Q: What does r²SCAN+rVV10 give for NbS3 (niobium trisulfide) in P2_1/m?
A: The energy above the convex hull is 49 meV atom⁻¹, the cohesive energy is 4.92 eV/atom, the electronic DOS g(E_F) is 0.29 per eV per atom, the bare Sommerfeld coefficient is 2.72 mJ/(mol K²) and the calculated density is 4.32 g/cc.
As measured, NbS3 (distorted ZrSe3 type, P-1) has a density of 4.143 g/cm³.

Q: What does r²SCAN give for Y2Co3Si in P6_3/mmc?
A: The energy above the convex hull is 88 meV atom⁻¹, the cohesive energy is 4.85 eV/atom, the electronic DOS g(E_F) is 0.51 per eV per atom, the bare Sommerfeld coefficient is 7.26 mJ/(mol K²) and the calculated density is 6.63 g/cc.

Q: What does r²SCAN give for Sc8GaS4 in I4/m?
A: The energy above the convex hull is 110 meV atom⁻¹, the cohesive energy is 4.94 eV/atom, the electronic DOS g(E_F) is 0.46 per eV per atom, the bare Sommerfeld coefficient is 14.2 mJ/(mol K²) and the calculated density is 3.55 g/cc.

Task: estimate the r²SCAN result for Cu6AgZn12 in R-3.
Answer: energy above the convex hull 52 meV atom⁻¹, cohesive energy 2.37 eV/atom, electronic DOS g(E_F) 0.23 per eV per atom, bare Sommerfeld coefficient 10.3 mJ/(mol K²) and calculated density 8.48 g/cc

Task: estimate the r²SCAN result for Ca2Ag3 in Cmce.
Answer: energy above the convex hull 30 meV atom⁻¹, cohesive energy 2.82 eV/atom, electronic DOS g(E_F) 0.45 per eV per atom, bare Sommerfeld coefficient 5.30 mJ/(mol K²) and calculated density 5.47 g/cc

Task: estimate the r²SCAN result for Sc4CoRh2Ga in R-3m.
Answer: energy above the convex hull 55 meV atom⁻¹, cohesive energy 5.07 eV/atom, electronic DOS g(E_F) 0.43 per eV per atom, bare Sommerfeld coefficient 8.00 mJ/(mol K²) and calculated density 6.29 g/cc

Q: What does r²SCAN+rVV10 give for Na2MnTi2Te6 in C2/m?
A: The energy above the convex hull is 46 meV atom⁻¹, the cohesive energy is 3.61 eV/atom, the electronic DOS g(E_F) is 0.18 per eV per atom, the bare Sommerfeld coefficient is 4.6 mJ/(mol K²), the calculated density is 5.13 g/cc and the formation enthalpy with spin-orbit coupling is -0.825 eV/atom.

Q: What does r²SCAN+rVV10 give for InSn3Bi in P21/m?
A: The energy above the convex hull is 130 meV atom⁻¹, the cohesive energy is 3.00 eV/atom, the electronic DOS g(E_F) is 0.46 per eV per atom, the bare Sommerfeld coefficient is 5.50 mJ/(mol K²), the calculated density is 7.84 g/cc and the formation enthalpy with spin-orbit coupling is 0.109 eV/atom.

Q: What does r²SCAN give for Zr5RuSb3 in P6_3/mcm?
A: The energy above the convex hull is 82 meV atom⁻¹, the cohesive energy is 5.43 eV/atom, the electronic DOS g(E_F) is 0.94 per eV per atom, the bare Sommerfeld coefficient is 19.98 mJ/(mol K²), the calculated density is 7.98 g/cc and the formation enthalpy with spin-orbit coupling is -0.722 eV/atom.

Q: What does r²SCAN give for SrCa8Rh2 in C2/m?
A: The energy above the convex hull is 96 meV atom⁻¹, the cohesive energy is 2.80 eV/atom, the electronic DOS g(E_F) is 0.72 per eV per atom, the bare Sommerfeld coefficient is 18.7 mJ/(mol K²) and the calculated density is 2.53 g/cc.

Task: estimate the r²SCAN result for Pd2TiIn in P4/mmm.
Answer: energy above the convex hull 23 meV atom⁻¹, cohesive energy 4.42 eV/atom, electronic DOS g(E_F) 0.49 per eV per atom, bare Sommerfeld coefficient 4.64 mJ/(mol K²) and calculated density 9.34 g/cc

Task: estimate the r²SCAN result for La2ZnP4 in P-4m2.
Answer: energy above the convex hull 162 meV atom⁻¹, cohesive energy 4.29 eV/atom, electronic DOS g(E_F) 0.21 per eV per atom, bare Sommerfeld coefficient 3.50 mJ/(mol K²) and calculated density 5.08 g/cc

Q: What does r²SCAN give for Ti6RhAu in Pm-3?
A: The energy above the convex hull is 35 meV atom⁻¹, the cohesive energy is 5.03 eV/atom, the electronic DOS g(E_F) is 0.81 per eV per atom, the bare Sommerfeld coefficient is 15.36 mJ/(mol K²), the calculated density is 7.54 g/cc and the formation enthalpy with spin-orbit coupling is -0.427 eV/atom.

Task: estimate the r²SCAN result for Tb2Au2Sn in P4/mbm (remark: 4f levels left out).
Answer: energy above the convex hull 41 meV atom⁻¹, electronic DOS g(E_F) 0.39 per eV per atom, bare Sommerfeld coefficient 4.55 mJ/(mol K²), calculated density 11.76 g/cc and formation enthalpy with spin-orbit coupling -0.943 eV/atom

Q: What does r²SCAN give for Sr2Cu2In in Cmmm?
A: The energy above the convex hull is 66 meV atom⁻¹, the cohesive energy is 2.96 eV/atom, the electronic DOS g(E_F) is 0.62 per eV per atom, the bare Sommerfeld coefficient is 7.35 mJ/(mol K²) and the calculated density is 5.31 g/cc.

Task: estimate the r²SCAN result for Mg6IrIn2 in P-62m.
Answer: energy above the convex hull 0.0 meV atom⁻¹, cohesive energy 2.71 eV/atom, electronic DOS g(E_F) 0.30 per eV per atom, bare Sommerfeld coefficient 6.48 mJ/(mol K²), calculated density 5.07 g/cc and formation enthalpy with spin-orbit coupling -0.236 eV/atom

Q: What does r²SCAN give for La2Zn6In in P-3m1?
A: The energy above the convex hull is 63 meV atom⁻¹, the cohesive energy is 2.49 eV/atom, the electronic DOS g(E_F) is 0.54 per eV per atom, the bare Sommerfeld coefficient is 11.52 mJ/(mol K²) and the calculated density is 7.10 g/cc.

Task: estimate the r²SCAN result for Zr3Mn6P5 in Pmmn.
Answer: energy above the convex hull 97 meV atom⁻¹, cohesive energy 4.67 eV/atom, electronic DOS g(E_F) 0.50 per eV per atom, bare Sommerfeld coefficient 16.4 mJ/(mol K²) and calculated density 6.37 g/cc

Task: estimate the r²SCAN result for Pt2Zn3 in C2/m.
Answer: energy above the convex hull 62 meV atom⁻¹, cohesive energy 3.66 eV/atom, electronic DOS g(E_F) 0.31 per eV per atom, bare Sommerfeld coefficient 3.60 mJ/(mol K²), calculated density 13.63 g/cc and formation enthalpy with spin-orbit coupling -0.474 eV/atom

Q: What does r²SCAN give for Ca2MgAl in P4/mmm?
A: The energy above the convex hull is 51 meV atom⁻¹, the cohesive energy is 2.52 eV/atom, the electronic DOS g(E_F) is 0.58 per eV per atom, the bare Sommerfeld coefficient is 5.48 mJ/(mol K²) and the calculated density is 1.93 g/cc.

Task: estimate the r²SCAN result for Y2Co2Al in C2/c.
Answer: energy above the convex hull 16 meV atom⁻¹, cohesive energy 4.52 eV/atom, electronic DOS g(E_F) 0.71 per eV per atom, bare Sommerfeld coefficient 8.30 mJ/(mol K²) and calculated density 5.71 g/cc

Task: estimate the r²SCAN result for Ca6Si2ON in Fm-3m.
Answer: energy above the convex hull 19 meV atom⁻¹, cohesive energy 4.16 eV/atom, electronic DOS g(E_F) 0.49 per eV per atom, bare Sommerfeld coefficient 11.6 mJ/(mol K²) and calculated density 2.55 g/cc

Q: What does r²SCAN give for Yb7Ni4InGe12 in P4/m?
A: The energy above the convex hull is 13 meV atom⁻¹, the cohesive energy is 4.05 eV/atom, the electronic DOS g(E_F) is 0.87 per eV per atom, the bare Sommerfeld coefficient is 49.0 mJ/(mol K²), the calculated density is 9.03 g/cc and the formation enthalpy with spin-orbit coupling is -0.662 eV/atom.

Q: What does r²SCAN give for LiV2B6 in P6/mmm?
A: The energy above the convex hull is 33 meV atom⁻¹, the cohesive energy is 5.93 eV/atom, the electronic DOS g(E_F) is 0.28 per eV per atom, the bare Sommerfeld coefficient is 6.03 mJ/(mol K²) and the calculated density is 4.12 g/cc.

Task: estimate the r²SCAN result for Sr3N2 (strontium nitride) in R-3.
Answer: energy above the convex hull 49 meV atom⁻¹, cohesive energy 3.62 eV/atom, electronic DOS g(E_F) 0.03 per eV per atom, bare Sommerfeld coefficient 0.35 mJ/(mol K²) and calculated density 4.05 g/cc

Q: What does r²SCAN give for Y3PdAl3Si2 in P-62m?
A: The energy above the convex hull is 0.0 meV atom⁻¹, the cohesive energy is 4.91 eV/atom, the electronic DOS g(E_F) is 0.37 per eV per atom, the bare Sommerfeld coefficient is 7.92 mJ/(mol K²) and the calculated density is 4.86 g/cc.

Q: What does r²SCAN give for CrPd2Pt8 in C2/m?
A: The energy above the convex hull is 9 meV atom⁻¹, the cohesive energy is 5.34 eV/atom, the electronic DOS g(E_F) is 1.32 per eV per atom, the bare Sommerfeld coefficient is 34.1 mJ/(mol K²), the calculated density is 18.33 g/cc and the formation enthalpy with spin-orbit coupling is -0.142 eV/atom.

Task: estimate the r²SCAN result for Ta8Nb2Al in P-1.
Answer: energy above the convex hull 56 meV atom⁻¹, cohesive energy 7.33 eV/atom, electronic DOS g(E_F) 1.08 per eV per atom, bare Sommerfeld coefficient 28.2 mJ/(mol K²), calculated density 14.06 g/cc and formation enthalpy with spin-orbit coupling -0.049 eV/atom

Task: estimate the r²SCAN result for Ti4Pd2N in Fd-3m.
Answer: energy above the convex hull 15 meV atom⁻¹, cohesive energy 5.48 eV/atom, electronic DOS g(E_F) 0.89 per eV per atom, bare Sommerfeld coefficient 14.70 mJ/(mol K²) and calculated density 7.02 g/cc

Q: What does r²SCAN give for TaNb2Fe in I4/mmm?
A: The energy above the convex hull is 77 meV atom⁻¹, the cohesive energy is 6.34 eV/atom, the electronic DOS g(E_F) is 0.71 per eV per atom, the bare Sommerfeld coefficient is 6.72 mJ/(mol K²), the calculated density is 10.73 g/cc and the formation enthalpy with spin-orbit coupling is 0.027 eV/atom.

Task: estimate the r²SCAN result for CrFe2Rh in I-4m2.
Answer: energy above the convex hull 110 meV atom⁻¹, cohesive energy 4.60 eV/atom, electronic DOS g(E_F) 0.60 per eV per atom, bare Sommerfeld coefficient 5.64 mJ/(mol K²) and calculated density 8.53 g/cc

Q: What does r²SCAN give for SrAgZn in Pnma?
A: The energy above the convex hull is 14 meV atom⁻¹, the cohesive energy is 2.31 eV/atom, the electronic DOS g(E_F) is 0.56 per eV per atom, the bare Sommerfeld coefficient is 3.99 mJ/(mol K²) and the calculated density is 5.90 g/cc.